Calculations on WS2(0001) [P6_3/mmc]/PrOI(001) [P4/nmm] with r2SCAN+rVV10 with HSE06 band edges (remark: 4f levels left out) yield a valence band offset (WS2 relative to PrOI) of 1.48 eV and a conduction band offset (WS2 relative to PrOI) of -1.34 eV. Calculations on MgBr2(0001) [P-3m1]/Na4OI2(001) [I4/mmm] with r2SCAN+rVV10 with HSE06 band edges yield a valence band offset (MgBr2 relative to Na4OI2) of -2.59 eV and a conduction band offset (MgBr2 relative to Na4OI2) of -0.85 eV. With hybrid DFT (HSE06), we obtain for CdSe(110) [F-43m]/AgAlTe2(110) [I-42d] (remark: not checked against measurements) a valence band offset (CdSe relative to AgAlTe2) of -0.77 eV and a conduction band offset (CdSe relative to AgAlTe2) of -1.34 eV. Calculations on Fm-3m MgO(100) on P-3m1 MgBe2N2(10-11) with r2SCAN+rVV10 with HSE06 band edges yield a valence band offset (MgO relative to MgBe2N2) of -2.36 eV and a conduction band offset (MgO relative to MgBe2N2) of -1.09 eV. With r2SCAN+rVV10 with HSE06 band edges, we obtain for HfPdSn(110) [F-43m]/TmNiSb(110) [F-43m] (remark: 4f levels left out) a valence band offset (HfPdSn relative to TmNiSb) of 0.03 eV and a conduction band offset (HfPdSn relative to TmNiSb) of 0.23 eV. With r2SCAN+rVV10, we obtain for AgGaTe2(110) [I-42d]/AgAlTe2(110) [I-42d], fit 4 (remark: this method missed its lab check) a valence band offset (AgGaTe2 relative to AgAlTe2) of 0.19 eV and a conduction band offset (AgGaTe2 relative to AgAlTe2) of -0.78 eV. With r2SCAN+rVV10 with HSE06 band edges, we obtain for Fm-3m KBr(100) on P63/mmc WSe2(0001) a valence band offset (KBr relative to WSe2) of -1.63 eV and a conduction band offset (KBr relative to WSe2) of 2.47 eV. Calculations on Ag2SO4(001) [Fddd]/Ba2BiSbO6(10-11) [R-3] with r2SCAN+rVV10 with HSE06 band edges yield a valence band offset (Ag2SO4 relative to Ba2BiSbO6) of -0.75 eV. Calculations on CdS(110) [F-43m]/HfO2(110) [Pca2_1] with r2SCAN+rVV10 with HSE06 band edges yield a valence band offset (CdS relative to HfO2) of 1.37 eV and a conduction band offset (CdS relative to HfO2) of -2.56 eV. With r2SCAN+rVV10 with HSE06 band edges, we obtain for F-43m BeSe(110) on Cm ScAl3N4(010) [wurtzite (11-20)] a valence band offset (BeSe relative to ScAl3N4) of 1.35 eV and a conduction band offset (BeSe relative to ScAl3N4) of -0.359 eV. With r2SCAN+rVV10 with HSE06 band edges, we obtain for CaI2(0001) [P-3m1]/In6S7(001) [P2_1/m] a valence band offset (CaI2 relative to In6S7) of -1.44 eV and a conduction band offset (CaI2 relative to In6S7) of 2.13 eV. Calculations on MgI2(0001) [P-3m1]/KDyS2(0001) [R-3m] with r2SCAN+rVV10 with HSE06 band edges (remark: 4f levels left out) yield a valence band offset (MgI2 relative to KDyS2) of -3.82 eV and a conduction band offset (MgI2 relative to KDyS2) of -2.84 eV. Calculations on Fm-3m KCl(100) on Fm-3m RbH(100) with r2SCAN+rVV10 with HSE06 band edges yield a valence band offset (KCl relative to RbH) of -3.13 eV and a conduction band offset (KCl relative to RbH) of -0.435 eV. With r2SCAN+rVV10 with HSE06 band edges, we obtain for SiGe(110) [F-43m]/AlInN2(100) [Pmc2_1] [wurtzite (11-20)] a valence band offset (SiGe relative to AlInN2) of 1.67 eV and a conduction band offset (SiGe relative to AlInN2) of 0.161 eV. Calculations on ScPtSb(100) [F-43m]/TaON(11-1) [P2_1/c] with r2SCAN+rVV10 with HSE06 band edges yield a valence band offset (ScPtSb relative to TaON) of 3.02 eV and a conduction band offset (ScPtSb relative to TaON) of 0.716 eV. Calculations on I41/amd TiO2(101) on F-43m GaN(110) with r2SCAN+rVV10 with HSE06 band edges yield a valence band offset (TiO2 relative to GaN) of -1.71 eV and a conduction band offset (TiO2 relative to GaN) of -1.12 eV. When the interface of GaN with TiO2 is measured, the valence band offset is 0.09 eV (GaN's edge is the higher, oxidised Ti film, XPS) and the conduction band offset is 0.34 eV (GaN's edge is the higher, oxidised Ti film, XPS). With r2SCAN+rVV10 with HSE06 band edges, we obtain for Cu2ZnSnS4(100) [I-4]/HfZrO4(001) [P-1] [baddeleyite (001)] a valence band offset (Cu2ZnSnS4 relative to HfZrO4) of 2.19 eV and a conduction band offset (Cu2ZnSnS4 relative to HfZrO4) of -1.85 eV. With r2SCAN+rVV10 with HSE06 band edges, we obtain for ZnSe(110) [F-43m]/BeS(110) [F-43m] a valence band offset (ZnSe relative to BeS) of 1.03 eV and a conduction band offset (ZnSe relative to BeS) of -0.709 eV. Calculations on ZrO2(110) [Fm-3m]/AlGaAs2(100) [P-4m2] [zincblende (110)] with r2SCAN+rVV10 with HSE06 band edges yield a valence band offset (ZrO2 relative to AlGaAs2) of -3.58 eV and a conduction band offset (ZrO2 relative to AlGaAs2) of -0.339 eV. With r2SCAN+rVV10 with HSE06 band edges, we obtain for BiOF(001) [P4/nmm]/GaSe(0001) [P-6m2] a valence band offset (BiOF relative to GaSe) of -1.96 eV and a conduction band offset (BiOF relative to GaSe) of 0.462 eV. Calculations on Fm-3m BaF2(111) on P-3m1 Pr2O3(0001) with r2SCAN+rVV10 with HSE06 band edges (remark: 4f levels left out) yield a valence band offset (BaF2 relative to Pr2O3) of -3.53 eV and a conduction band offset (BaF2 relative to Pr2O3) of 0.110 eV. Calculations on BN(0001) [P6_3/mmc]/Ba5Sb4(100) [Cmce] with r2SCAN+rVV10 with HSE06 band edges yield a valence band offset (BN relative to Ba5Sb4) of -2.83 eV and a conduction band offset (BN relative to Ba5Sb4) of 1.97 eV. Calculations on NdPdBi(110) [F-43m]/ZnSe(110) [F-43m] with r2SCAN+rVV10 with HSE06 band edges (remark: 4f levels left out) yield a valence band offset (NdPdBi relative to ZnSe) of 1.69 eV and a conduction band offset (NdPdBi relative to ZnSe) of -0.437 eV. With r2SCAN+rVV10 with HSE06 band edges, we obtain for AlN(11-20) [P6_3mc]/SiGe(110) [F-43m] a valence band offset (AlN relative to SiGe) of -3.12 eV and a conduction band offset (AlN relative to SiGe) of 1.52 eV. Calculations on BeTe(110) [F-43m]/CuAlSe2(110) [I-42d], fit 3 with r2SCAN+rVV10 (remark: this method missed its lab check) yield a valence band offset (BeTe relative to CuAlSe2) of 0.26 eV and a conduction band offset (BeTe relative to CuAlSe2) of 0.77 eV. Calculations on AlGaAs2(100) [P-4m2] [zincblende (110)]/RbLuS2(10-14) [R-3m] with r2SCAN+rVV10 with HSE06 band edges yield a valence band offset (AlGaAs2 relative to RbLuS2) of 1.17 eV and a conduction band offset (AlGaAs2 relative to RbLuS2) of -0.31 eV. Calculations on GeO2(10-10) [P3_121]/HfZrO4(10-2) [P2_1] [ferroelectric hafnia (210)] with r2SCAN+rVV10 with HSE06 band edges yield a valence band offset (GeO2 relative to HfZrO4) of -0.719 eV and a conduction band offset (GeO2 relative to HfZrO4) of -1.01 eV. With r2SCAN+rVV10 with HSE06 band edges, we obtain for SrO2(001) [I4/mmm]/InGaP2(001) [P-4m2] [zincblende (100)] a valence band offset (SrO2 relative to InGaP2) of -1.91 eV and a conduction band offset (SrO2 relative to InGaP2) of 1.02 eV. With r2SCAN+rVV10 with HSE06 band edges, we obtain for BaMgF4(010) [Cmc2_1]/WSe2(0001) [P6_3/mmc] a valence band offset (BaMgF4 relative to WSe2) of -4.87 eV and a conduction band offset (BaMgF4 relative to WSe2) of 3.18 eV. Calculations on AgAlO2(10-10) [P6_3/mmc]/Ba2ZnAs2(110) [Ibam] with r2SCAN+rVV10 with HSE06 band edges yield a valence band offset (AgAlO2 relative to Ba2ZnAs2) of -2.80 eV and a conduction band offset (AgAlO2 relative to Ba2ZnAs2) of -1.04 eV. With r2SCAN+rVV10 with HSE06 band edges, we obtain for RuAl2(111) [Fddd]/As2Te3(001) [C2/m], fit 2 a valence band offset (RuAl2 relative to As2Te3) of 0.982 eV and a conduction band offset (RuAl2 relative to As2Te3) of 0.911 eV. Calculations on SrTiO3(110) [Pm-3m]/LaAlO3(10-14) [R-3c] with r2SCAN+rVV10 with HSE06 band edges yield a valence band offset (SrTiO3 relative to LaAlO3) of 0.0499 eV and a conduction band offset (SrTiO3 relative to LaAlO3) of -1.86 eV. In the lab, the interface of SrTiO3 with LaAlO3 shows a valence band offset of 0.35 eV (SrTiO3's edge is the higher, LaAlO3 film grown by molecular beam epitaxy on SrTiO3, core-level photoemission).